Calculated properties

Within r2SCAN meta-GGA, W$_2$Ag intermetallic in Cmmm, #65 is found to have a cell volume V of 193.1 Å³ and a number of atoms in the cell of 12.

LiOsF6 in P312 was studied in HSE06 hybrid DFT, where its volume of the unit cell equals 100.4 Å³ and its number of formula units Z equals 1.

cesium copper titanium selenide (Cs$_2$Cu$_2$TiSe$_4$) in P4$_2$/mcm, #132 was studied in r2SCAN+rVV10, where its cell volume equals 483.3 Å³ and its number of formula units Z equals 2.

Within SevenNet-l3i5 (machine-learned potential), WGeSi in Amm2, #38 is found to have a conventional cell volume (24 atoms) of 347.1 Å³.

Within DFT (PBEsol), MgSnN2 in R3m is found to have a unit cell volume (hexagonal axes) of 168.9 Å³ and a number of formula units Z of 3.

Within DFT (PBEsol), CaPdGe in P21/c is found to have a cell volume V of 240.0 Å³ and a number of formula units Z of 4.

GeC in P3m1 was studied in PET-OMat-S (machine-learned potential), where its unit cell volume equals 341.5 Å³ and its number of formula units Z equals 14.

Within r2SCAN meta-GGA, Ti2CoGa in P4/mmm is found to have a conventional cell volume of 56.61 Å³, a number of atoms in the cell of 4 and a volume per atom of 14.15 Å³.

breyite (CaSiO$_3$) was studied in r2SCAN meta-GGA, where its cell volume (30 atoms) equals 375.9 Å³.

InAlN2 in P3m1 was studied in PET-OMat-S (machine-learned potential), where its conventional cell volume equals 212.1 Å³ and its number of formula units Z equals 4.

Within HSE06 hybrid DFT, gadolinium titanium niobium oxide (GdTiNbO$_6$) in P2$_1$/c, #14 is found to have a unit cell volume of 429.8 Å³ and a number of atoms in the cell of 36.

In2AlAs2Sb in Imm2 was studied in PBE+D3, where its volume of the conventional unit cell (12 atoms) equals 346.3 Å³ and its volume per atom equals 28.86 Å³.

Fe$_2$Ni intermetallic in Cmme, #67 was studied in PET-OMat-S (machine-learned potential), where its cell volume V equals 136.0 Å³, its number of formula units Z equals 4 and its volume per atom equals 11.33 Å³.

Within SevenNet-0 (machine-learned potential), cubic perovskite CaSnO$_3$ in Pm$\bar{3}$m, #221 is found to have a unit cell volume (5 atoms) of 67.23 Å³.

Within r2SCAN+rVV10, IrAg₂RbCl₈ in P1̄ is found to have a volume of the unit cell (12 atoms) of 297.1 Å³ and a volume per atom of 24.76 Å³.

Ga$_5$P$_2$As$_2$Sb in R3m, #160 was studied in DFT (PBE), where its volume of the conventional unit cell (hexagonal axes, 30 atoms) equals 712.5 Å³.